Simulation summary

trigonal Se (space group P3121), interstitial Se, in the growth that favours it most
functional: r²SCAN+rVV10 with HSE06 band edges
remark: further charges may be stable
E_form at the VBM (q = 0): 0.94 eV

La6WO12 (space group R-3), Cl at the O position (ClO), 18f site at (0.04, 0.86, 0.89), most favorable growth conditions for the defect
functional: r²SCAN with HSE06 band edges
E_form at the VBM (q = +1): -1.50 eV
E_form at the VBM (q = 0): 2.17 eV

geikielite (MgTiO3) (space group R-3), Mg vacancy, in the growth that favours it most
functional: r²SCAN with HSE06 band edges
E_form at the VBM (q = +3): 0.86 eV
E_form at the VBM (q = +1): 2.69 eV
E_form at the VBM (q = -2): 6.94 eV

ScAlN2 (space group Pmc2_1), N-on-Al antisite (NAl), in the growth regime where the defect forms most readily
functional: r²SCAN with HSE06 band edges
E_form at the VBM (q = +2): 3.44 eV
E_form at the VBM (q = +1): 4.96 eV
E_form at the VBM (q = 0): 6.26 eV
E_form at the VBM (q = -1): 8.82 eV
E_form at the VBM (q = -3): 13.95 eV
E_form at the VBM (q = -4): 17.04 eV

MgHgZn2Se4 (space group I-42m), F at the Se position (FSe), in the growth regime where the defect forms most readily
functional: r²SCAN+rVV10 with HSE06 band edges
E_form at the VBM (q = +1): 0.90 eV
E_form at the VBM (q = -1): 3.63 eV

Ca6GaN5 (space group P6_3/mcm), H at an interstitial site (H_i), in the growth regime where the defect forms most readily
functional: r²SCAN with HSE06 band edges
remark: further charges may be stable
E_form at the VBM (q = +1): -1.16 eV
E_form at the VBM (q = -1): 2.00 eV

KBaYSi2O7 (space group P2_1/c), H at an interstitial site (H_i), in the growth regime where the defect forms most readily
functional: r²SCAN with HSE06 band edges
E_form at the VBM (q = +1): -1.67 eV
E_form at the VBM (q = 0): 3.05 eV
E_form at the VBM (q = -1): 6.26 eV

BaGa2As2 (space group P2_1/c), Te at the As position (TeAs), Wyckoff site 4e at 0.24, 0.68, 0.05, growth conditions giving the lowest defect formation energy
functional: r²SCAN+rVV10 with HSE06 band edges
remark: further charges may be stable
E_form at the VBM (q = +1): 0.60 eV
E_form at the VBM (q = 0): 2.13 eV
E_form at the VBM (q = -1): 3.63 eV

LiScO2 (space group I4_1/amd), Zr at the Sc position (ZrSc), in the growth regime where the defect forms most readily
functional: r²SCAN with HSE06 band edges
remark: further charges may be stable
E_form at the VBM (q = +1): -4.44 eV
E_form at the VBM (q = -1): 6.15 eV
E_form at the VBM (q = -2): 11.80 eV

GaAlP2 (space group P-4m2), Si at the Ga position (SiGa), in the growth regime where the defect forms most readily
functional: r²SCAN with HSE06 band edges
E_form at the VBM (q = +1): -1.09 eV
E_form at the VBM (q = 0): 1.14 eV
E_form at the VBM (q = -1): 3.72 eV

ZnPdF6 (space group R-3), Cl on F's site, in the growth that favours it most
functional: r²SCAN with HSE06 band edges
E_form at the VBM (q = +1): 0.44 eV
E_form at the VBM (q = 0): 1.69 eV

TlAgTe (space group Pnma), Tl-on-Ag antisite (TlAg), in the growth regime where the defect forms most readily
functional: r²SCAN+rVV10 with HSE06 band edges
remark: further charges may be stable
E_form at the VBM (q = 0): 0.66 eV